First-principles data

MgGeN2 (P3m1), +0.8% biaxial strain in the (0001) plane
functional: PBEsol
remark: doubtful
lattice thermal conductivity along the c axis at 300 K: 36.80 W/(m K)

CsV3O6(SeO3)(TeO3) (#173)
functional: PBEsol
formation energy: -1.91 eV/atom

CsMnReCl7 (#156)
functional: r2SCAN with spin-orbit coupling, self-consistent
self-consistent anisotropy constant K in r2SCAN: 4.15 MJ/m³
self-consistent anisotropy energy per magnetic atom in r2SCAN: 3.649 meV

Sb3S4Cl (#12)
functional: r2SCAN+rVV10
computed band gap: 0.21 eV